hybrid DFT (HSE06) run on AlGa4In3As8 in Amm2, #38, neutral Al_In (site 1 of 3), 32-atom supercell, referenced to the pure elements (remark: doubtful: it includes the strain energy of another functional's geometry) finished: defect formation energy = -0.63 eV
SCAN+rVV10 run on Mo2W3Nb in P4/mmm, #123, neutral V_Mo, 24-atom supercell, referenced to the pure elements (remark: doubtful: it includes the strain energy of another functional's geometry) finished: defect formation energy = 3.92 eV